First-principles data

Rh4Ir2In2BC (I4/mmm), on the lattice of Rh4Ni2In2BC
functional: HSE
density of states within about 0.2 eV of the Fermi energy: 0.370 states/eV per atom

L12 titanium trialuminide, [110]–[001] shear strain: +1.5%
functional: HSEsol
density of states within about 0.2 eV of the Fermi energy: 0.487 states/eV per atom
mean magnitude of the group velocity on the Fermi surface: 5.853 10⁵ m/s
total energy per atom referenced to zero strain: 0.878 meV per atom
shear stress component: 1.277 GPa

CaGa4 (C2/m), (010) surface, 12.1 Å film
functional: GGA-PBEsol
density of states within about 0.2 eV of the Fermi energy: 0.374 states/eV per atom

cubic Cr3Ge (Fm-3m, No. 225), biaxial ε_∥ = +1%, (111) plane
functional: GGA-PBEsol
density of states within about 0.2 eV of the Fermi energy: 0.876 states/eV per atom
mean magnitude of the group velocity on the Fermi surface: 2.182 10⁵ m/s
spin polarisation near the Fermi level: -48.12 %
largest local spin magnetic moment μ_spin: 1.432 μB
magnetocrystalline anisotropy energy (positive for an easy axis): 0.001 meV per atom
uniaxial magnetocrystalline anisotropy constant K_u (positive for easy axis): 0.017 MJ/m³